{"compound": "RbAg2MnBr6", "space_group": "P1, No. 1", "method": "r2SCAN+U+rVV10", "plasma frequency [eV]": 1.66, "rms Fermi velocity [×10⁵ m/s]": 3.21, "resistivity times mean free path [×10⁻¹⁶ Ω m²]": 59.5, "lowest plasma frequency [eV]": 0.72, "highest plasma frequency [eV]": 2.45, "resistivity times mean free path along best axis [×10⁻¹⁶ Ω m²]": 30.0}
{"compound": "ThInH", "space_group": "Cmcm, No. 63", "method": "r2SCAN", "plasma frequency [eV]": 2.74, "rms Fermi velocity [×10⁵ m/s]": 4.32, "resistivity times mean free path [×10⁻¹⁶ Ω m²]": 30.5, "lowest plasma frequency [eV]": 2.31, "highest plasma frequency [eV]": 3.31, "resistivity times mean free path along best axis [×10⁻¹⁶ Ω m²]": 22.7}
{"compound": "Ag2Sb3S6", "space_group": "C2/m, No. 12", "method": "r2SCAN", "plasma frequency [eV]": 2.75, "rms Fermi velocity [×10⁵ m/s]": 3.85, "resistivity times mean free path [×10⁻¹⁶ Ω m²]": 26.4, "lowest plasma frequency [eV]": 2.42, "highest plasma frequency [eV]": 3.02, "resistivity times mean free path along best axis [×10⁻¹⁶ Ω m²]": 21.5}
{"compound": "WC-type TaAs", "method": "r2SCAN", "plasma frequency [eV]": 1.94, "rms Fermi velocity [×10⁵ m/s]": 4.23, "resistivity times mean free path [×10⁻¹⁶ Ω m²]": 61.5, "lowest plasma frequency [eV]": 1.68, "highest plasma frequency [eV]": 2.37, "resistivity times mean free path along best axis [×10⁻¹⁶ Ω m²]": 43.6}
{"compound": "La2Ni3CuGe4", "space_group": "P-4m2", "method": "r2SCAN", "plasma frequency [eV]": 4.49, "rms Fermi velocity [×10⁵ m/s]": 5.36, "resistivity times mean free path [×10⁻¹⁶ Ω m²]": 13.3, "lowest plasma frequency [eV]": 3.31, "highest plasma frequency [eV]": 4.98, "resistivity times mean free path along best axis [×10⁻¹⁶ Ω m²]": 10.8}
{"compound": "Sc3RuRh2", "space_group": "P4/mmm, No. 123", "method": "r2SCAN", "plasma frequency [eV]": 5.05, "rms Fermi velocity [×10⁵ m/s]": 6.36, "resistivity times mean free path [×10⁻¹⁶ Ω m²]": 13.5, "lowest plasma frequency [eV]": 4.98, "highest plasma frequency [eV]": 5.17, "resistivity times mean free path along best axis [×10⁻¹⁶ Ω m²]": 13.2}
{"compound": "Y2HfRh5B2", "space_group": "P4/mbm, No. 127", "method": "r2SCAN", "plasma frequency [eV]": 3.49, "rms Fermi velocity [×10⁵ m/s]": 5.50, "resistivity times mean free path [×10⁻¹⁶ Ω m²]": 23.0, "lowest plasma frequency [eV]": 1.96, "highest plasma frequency [eV]": 5.37, "resistivity times mean free path along best axis [×10⁻¹⁶ Ω m²]": 10.0}
{"compound": "LaRu2CP", "space_group": "Cmcm", "method": "r2SCAN", "plasma frequency [eV]": 3.08, "rms Fermi velocity [×10⁵ m/s]": 4.20, "resistivity times mean free path [×10⁻¹⁶ Ω m²]": 22.8, "lowest plasma frequency [eV]": 2.16, "highest plasma frequency [eV]": 3.91, "resistivity times mean free path along best axis [×10⁻¹⁶ Ω m²]": 14.4}